Calculations on RuSeS (P2₁3) with DFT-r2SCAN yield a volume of 16.3 Å³ per atom.
Calculations on a neutral Hg vacancy defect (Vac_Hg) in Zr₁₅Ag₂Hg₂Sb (R-3c) (at the Hg-rich extreme) with r2SCAN+rVV10 yield a defect formation energy of 3.97 eV.
With r2SCAN + SOC, we obtain for hole-type charge carriers in SrS₂O₇ (P-1) (remark: The holes are so heavy that they may hop rather than move in bands, which the calculation assumes) a Seebeck coefficient at 300 K (doping 1e+18 per cm³) of 789 μV/K, a Seebeck coefficient at 300 K (doping 1e+19 per cm³) of 590 μV/K, a Seebeck coefficient at 300 K (doping 1e+20 per cm³) of 392 μV/K and a Seebeck coefficient at 300 K (doping 1e+21 per cm³) of 192 μV/K.
With DFT-r2SCAN, we obtain for Ti3TaGa2C2 (P3m1) a unscreened plasma energy of free electrons of 3.18 eV, a least unscreened plasma energy over polarisations of 2.54 eV, a lowest plasmon of 17.20 eV, a sunlight absorbed by an opaque piece of 48 %, a daylight through a 10 nm film of 24 % and a width of hyperbolic range of 0.00 eV.
Calculations on Cs3Ag2PbBr9 (P-3m1) with r2SCAN+rVV10 yield an interband ε2 (0.5 eV) of 12, an interband ε2 (0.75 eV) of 7.0, an interband ε2 (1 eV) of 4.5, an interband ε2 (1.25 eV) of 2.9, an interband ε2 (1.5 eV) of 1.9 and an interband ε2 (2 eV) of 1.0.
Calculations on the H interstitial (Hᵢ) in BaZr(BO₃)₂ (R-3) (in the growth limit that most favours this defect) with r2SCAN with HSE06 band edges yield a formation energy with Fermi level in mid gap of 1.21 eV.
With DFT-r2SCAN, we obtain for a neutral Sb vacancy in Ba2Mg4Sn3Sb (P-4m2) (40-atom cell, from the pure elements) a defect formation energy of 1.54 eV.
With DFT-r2SCAN, we obtain for ScWTcOs (F-43m) a states at the Fermi level of 0.18 per eV per atom.